Calculated properties

crystal  symmetry  case  theory  remark  result
amorphous Al0.9In0.1O1.29N0.14 on GaN  -  -  dielectric-dependent PBE0  a learned potential made the glass  calculated band gap of the dielectric 5.554 eV
LaAgPt2Tl2  Cccm  -  HSE  -  lowest zone-center optical phonon frequency (negative if imaginary) -60.36 cm^-1
C$_{10}$H$_6$B$_2$N$_4$F$_4$  C2/m  -  r²SCAN+rVV10  -  valence-band hole effective mass at an angle of 17° to a 1.1 m₀; m* of holes at 17° from the normal to (001) 14 m₀
LaMg$_2$Pd$_9$  P4/mmm  -  r²SCAN  -  interband contribution to ε$_2$ at 3 eV 12; interband contribution to ε$_2$ at 5 eV 7.7
RhIrPt$_{14}$  Amm2  -  r²SCAN  -  net magnetization 0.32 μ_B/atom
Fe$_3$V$_2$W(PO$_4$)$_6$  R3  -  r²SCAN+U  -  stiffness coefficient c$_{15}$ -1.9 GPa
Fe$_3$InSn$_5$  P6/mmm  -  r²SCAN  -  hyperbolic window width 0.00 eV; absorptive part ε$_2$ of the interband dielectric function averaged from 800 to 2500 nm 44
CoCu2Al3  P-3m1  on the lattice of PtCu2Al3  GGA-PBEsol  -  calculated energy band gap 0.00 eV
Co(SH)S  P2$_1$/m  -  r²SCAN+rVV10  -  in-plane electron effective mass 0.48 m₀; electron DOS effective mass 1.2 m₀; conduction-band effective DOS at 300 K 3.1e+19 cm^-3; energy distance from the lowest conduction band to the next 0.37 eV; effective mass of holes 2.0 m₀; m$_h$* (∥ layers) 1.7 m₀
Sn2SSeTe2  P1  -  r²SCAN  doubtful: it includes the strain energy of another functional's geometry  ΔE relative to the C2 ordered structure (100% unlike pairs) 1.323 meV atom⁻¹
Sr$_2$YAlO$_5$  P2$_1$  -  r²SCAN  -  V/N 14.9 Å³ per atom
HfNb$_2$P  Cmcm  -  LAK  -  near-Fermi-level density of states (DOS, window half-width ≈ 0.2 eV) 0.380 states/eV per atom